Q: What does r²SCAN+rVV10 give for Bi4I (C2/m)?
A: The unit cell volume is 1490 Å³ and the number of atoms in the cell is 40.

Task: estimate the WC result for orthorhombic Cu2GeSe3 (Imm2).
Answer: conventional cell volume (12 atoms) 260.6 Å³

Task: estimate the r²SCAN+rVV10 result for Hf3Te2 (P-3m1).
Answer: unit-cell volume 126.9 Å³ and number of formula units Z 1

Q: What does LDA+U give for UBi2O6 (P-3m1)?
A: The unit-cell volume (9 atoms) is 121.2 Å³.

Task: estimate the r²SCAN result for Ca3AsCl3 (Pm-3m).
Answer: volume of the conventional unit cell 189.6 Å³, number of atoms in the cell 7 and volume per atom 27.08 Å³

Q: What does r²SCAN give for CoB (Pnma)?
A: The conventional cell volume (8 atoms) is 60.43 Å³.

Q: What does r²SCAN give for YZrNbH3 (P4/nmm)?
A: The unit cell volume is 156.4 Å³ and the number of formula units Z is 2.

Q: What does r²SCAN give for Sr2Au4InGa3 (P-4m2)?
A: The cell volume (10 atoms) is 222.0 Å³.

Task: estimate the r²SCAN result for NaLaPdO3 (C2/m).
Answer: conventional cell volume (Z = 4) 340.6 Å³

Q: What does r²SCAN give for K5CuSb2 (R-3m)?
A: The volume of the unit cell (hexagonal axes, 24 atoms) is 858.8 Å³ and the volume per atom is 35.78 Å³.

Task: estimate the r²SCAN result for SnPb5S6 (P-31m).
Answer: cell volume 319.7 Å³, number of atoms in the cell 12 and volume per atom 26.64 Å³

Task: estimate the r²SCAN+D3(BJ)+SOC result for InGaSb2 (P-4m2).
Answer: conventional cell volume 251.9 Å³, number of formula units Z 2 and volume per atom 31.49 Å³

Q: What does r²SCAN give for Zr2P2O (C2/m)?
A: The unit cell volume is 378.4 Å³, the number of atoms in the cell is 20 and the volume per atom is 18.92 Å³.

Q: What does r²SCAN give for YFe2Al3 (Cmcm)?
A: The volume of the unit cell is 401.5 Å³ and the number of atoms in the cell is 24.

Task: estimate the r²SCAN result for CuScSeS (P3m1).
Answer: cell volume V 78.80 Å³ and number of formula units Z 1

Task: estimate the r²SCAN+rVV10 result for Ca2SnGeTe4 (Pm).
Answer: cell volume V 250.1 Å³ and number of atoms in the cell 8